Within r2SCAN shifted to the HSE06 gap, Na5NpO4 (space group C2/m) is found to have a calculated absorption onset relative to the band gap of 0.10 eV, a photon energy at which the direct absorption coefficient reaches 10 μm⁻¹ of 1.14 eV, a direct-transition absorption coefficient α(589 nm) of 21 per μm and a photovoltaic efficiency limit of a 0.5 μm film from direct optical transitions of 16.6 %.
LiBaAlBi₂ (space group I4̄m2) was studied in r2SCAN+rVV10 shifted to the HSE06 gap, where its calculated absorption onset relative to the band gap equals 0.09 eV, its photon energy at which the direct absorption coefficient reaches 10 μm⁻¹ equals 1.30 eV, its direct-transition absorption coefficient α(589 nm) equals 28 per μm and its photovoltaic efficiency limit of a 0.5 μm film from direct optical transitions equals 5.0 %.